NaBiCo2F8 (Cmmm) by r2SCAN+U -> electron effective mass m$_{e}$* along the a direction 22 m_e
CoZn$_{2}$Cl$_{6}$ (C2/c) by r2SCAN+U+rVV10 -> electron effective mass m$_{e}$* at 26° to [101] 39 m_e
NaRbFrSb (P$\bar{3}$m1) by r2SCAN+rVV10 -> in-plane electron effective mass m*$_{ab}$ 0.14 m_e, m$_{e}$* along c 0.19 m_e
Pu$_{2}$URb$_{3}$S$_{6}$ (C2/m) by r2SCAN+rVV10 -> electron effective mass m$_{e}$* along the a direction 3.2 m_e, electron effective mass along the b axis 7.0 m_e
MoWTe$_{2}$Se$_{2}$ (P$\bar{6}$m2) by r2SCAN+rVV10 -> in-plane electron effective mass m*$_{ab}$ 0.47 m_e
Ca6Cu3N5 (P42mc) by r2SCAN meta-GGA -> in-plane electron effective mass m*$_{ab}$ 0.89 m_e, m$_{e}$* along c 0.49 m_e
GaCs$_{2}$Br$_{5}$ (I4mm) by r2SCAN+rVV10 -> in-plane electron effective mass m*$_{ab}$ 0.48 m_e, m$_{e}$* along c 0.75 m_e
LuSeAt (Pmmn) by r2SCAN+rVV10 -> electron effective mass m$_{e}$* along the a direction 0.37 m_e, electron effective mass along the b axis 1.2 m_e, m$_{e}$* along c 2.5 m_e